First-principles data

r2SCAN gives ordered Ta0.5Nb1.5BeB (Pmm2) a mass per unit volume of 8.47 g/cc, a cohesive energy Ec of 6.41 eV per atom and a density of states at the Fermi level of 0.42 per eV per atom.